DFT results

| Compound | Symmetry | Method | Calculated bandgap energy [eV] |
|---|---|---|---|
| RbHgAuS2 | #13 | hybrid DFT (HSE06) | 2.44 |